Task: estimate the rVV10 result for γ-titanium monoaluminide [P4/mmm].
Answer: conventional cell volume 32.38 Å³ and number of formula units Z 1

Q: What does DFT (PBEsol) give for Sn8STe7 [Pmmm]?
A: The volume of the conventional unit cell is 481.7 Å³ and the number of atoms in the cell is 16.